{"formula": "Ce3In", "sg": "Pm-3m", "xc": "r2SCAN meta-GGA", "interband part of Im ε(ω) at a photon energy of 3 eV": 12, "interband part of Im ε(ω) at a photon energy of 5 eV": 7.0}
{"formula": "OsTmB4", "sg": "Pbam", "xc": "r2SCAN meta-GGA", "interband part of Im ε(ω) at a photon energy of 0.5 eV": 34, "interband part of Im ε(ω) at a photon energy of 0.75 eV": 24, "interband part of Im ε(ω) at a photon energy of 1 eV": 18, "interband part of Im ε(ω) at a photon energy of 1.25 eV": 17, "interband part of Im ε(ω) at a photon energy of 1.5 eV": 14, "interband part of Im ε(ω) at a photon energy of 2 eV": 11}